r2SCAN with spin-orbit coupling gives CsPdBr₃ in C2/m a VBM spin splitting (r2SCAN) of 0.000 meV, an αR (VBM, r2SCAN) of 0.00 eV Å, a r2SCAN spin splitting at the conduction band minimum of 0.000 meV, a CBM Rashba splitting parameter calculated with r²SCAN of 0.00 eV Å and a r2SCAN VBM valley splitting of 0.000 meV.